C15 TaCr2 by DFT-PBEsol => volume of the unit cell (24 atoms) 322.0 Å³
Ca3Ga2P4 (C2/c) by DFT-r2SCAN => volume of the unit cell (Z = 4) 802.1 Å³
MoTiC2 (P-6m2) by DFT-PBE => volume of the unit cell 47.93 Å³, number of atoms in the cell 4, volume per atom 11.98 Å³
Zr6Ti4CuAg (I4/mmm, tetragonal) by HISS => volume of the unit cell 479.9 Å³, number of formula units Z 2, volume per atom 20.00 Å³
ReIr4 (I4/m, tetragonal) by DFT-r2SCAN => volume of the unit cell (Z = 2) 142.7 Å³
zincblende AlAs (F-43m, cubic) by PBE+D3(BJ) => volume of the unit cell (Z = 4) 182.6 Å³
SnSiGe2 (Pmm2, orthorhombic) by DFT (LDA) => volume of the unit cell 96.81 Å³, number of atoms in the cell 4
Ca2CuPtN (P4/mmm, tetragonal) by mBEEF => volume of the unit cell 90.87 Å³, number of formula units Z 1
beta-pyrochlore CsOs2O6 by DFT-PBEsol => volume of the unit cell (Z = 8) 1041 Å³
scheelite CaWO4 by DFT-PBEsol => volume of the unit cell (24 atoms) 308.2 Å³
perovskite KCoF3 (Pm-3m, cubic) by optB88-vdW => volume of the unit cell (Z = 1) 67.45 Å³, volume per atom 13.49 Å³
(NH4)6Sb4(SO4)3F12 (P3, trigonal) by r2SCAN+D3 => volume of the unit cell 1832 Å³, number of atoms in the cell 183, volume per atom 10.01 Å³
In4AlP5 (R3m, rhombohedral) by DFT-HSE06 => volume of the unit cell (hexagonal axes) 738.0 Å³, number of formula units Z 3
Ca3Zn8Al3 (Immm, orthorhombic) by DFT-r2SCAN => volume of the unit cell (Z = 2) 518.0 Å³
Pb4SnSe2Te3 (R3m, rhombohedral) by PET-OMAD-S (machine-learned potential) => volume of the unit cell (hexagonal axes, 30 atoms) 926.9 Å³, volume per atom 30.90 Å³
ThRhAs (P-42m, tetragonal) by DFT-PBEsol => volume of the unit cell (12 atoms) 270.0 Å³, volume per atom 22.50 Å³